{"compound": "zinc-blende gallium arsenide", "method": "PBEsol", "conventional cell volume [Å³]": 184.2, "number of formula units Z": 4, "volume per atom [Å³]": 23.03}
{"compound": "KPdCrF6", "space_group": "P-31c", "method": "r2SCAN+U", "conventional cell volume (Z = 2) [Å³]": 291.1}
{"compound": "Nb2WMo", "space_group": "P4/mmm, #123", "method": "OFR2", "conventional cell volume [Å³]": 65.98, "number of formula units Z": 1}
{"compound": "Cd31Be7Ga2S40", "space_group": "P1", "method": "r2SCANh", "conventional cell volume (80 atoms) [Å³]": 1822}
{"compound": "rubidium cobalt fluoride (RbCoF3)", "space_group": "P6_3/mmc, #194", "method": "r²SCAN", "conventional cell volume [Å³]": 435.0, "number of atoms in the cell": 30}
{"compound": "Hf4Si2CN", "space_group": "P-3m1, #164", "method": "optB86b-vdW", "conventional cell volume [Å³]": 120.5, "number of atoms in the cell": 8}
{"compound": "Ca2Ga2O2Se3", "space_group": "Pnma, #62", "method": "r²SCAN", "conventional cell volume (Z = 4) [Å³]": 862.9}
{"compound": "CuGaC4N4", "space_group": "P-43m, #215", "method": "PBEsol", "conventional cell volume (10 atoms) [Å³]": 194.6}